Calculated properties

U4FeGa12 (Im-3m) by DFT-r2SCAN -> K_0 95 GPa
Mo4Cr (I4/m) by PET-OMat-S (machine-learned potential) -> wavenumber of the lowest-lying optical phonon at the Brillouin zone centre (negative if imaginary) 146.6 cm-1